Simulation summary

NaMn2AsO6 [R3] / r2SCAN+U / mean Bader basin volume (Na): 7.2 Å³ / mean Bader basin volume (Mn): 8.5 Å³ / mean Bader basin volume (As): 6.0 Å³ / mean Bader basin volume (O): 12.6 Å³